DFT results

At the r2SCAN meta-GGA level, tetragonal La1 Ni2 P2 [#139] shows a density of states within about 0.2 eV of the Fermi level of 0.386 states/eV per atom, a Drude plasma energy (mean over directions) of 4.056 eV, a Drude plasma energy (in the basal plane) of 3.886 eV, a Drude plasma energy (along c) of 4.377 eV, a resistivity times mean free path, ρλ (mean over directions) of 15.39 10⁻¹⁶ Ω m² and a resistivity times mean free path, ρλ (in the basal plane) of 17.02 10⁻¹⁶ Ω m².